Simulation summary

Task: estimate the DFT-r2SCAN result for Sc4Ga2O in I4/mmm.
Answer: total spin moment 0.00 μB/formula unit

Task: estimate the r2SCAN+rVV10 result for La2Sb2SnTe3 in P4/nmm.
Answer: magnetic moment 0.00 μB per formula unit

Q: What does DFT-r2SCAN give for CsFeCoAs2 in P4/nmm?
A: The net moment per formula unit is 0.00 μB.

Task: estimate the AM05 result for Bi3FeLa2Rh4 in P-4m2 (remark: not the ground state).
Answer: net moment 3.04 μB/formula unit